Simulation summary

At the PBEsol + spin-orbit coupling level, Bi₂GaZr₆ [P-62m, hexagonal] shows a TCR at 300 K of 0.36 % per K, a resistivity ρ at T = 77 K of 7.9 μΩ·cm, a 8 nm wire resistivity at 300 K along the best of three axes of 36 μΩ·cm, a current-weighted electron mean free path at 300 K of 8.4 nm, a Drude lifetime τD at T = 300 K of 25 fs and a κel at 300 K from the Wiedemann–Franz relation of 15 W/mK.